DFT results

We ran WC on Fe2In3 (space group P-3m1) (-1% biaxial strain in the (0001) plane) and found that its cell volume per atom is 18.4 Å3/atom.
When BP(001) contacted by CaAg is calculated with r2SCAN meta-GGA, the interface energy is -0.15 J/m².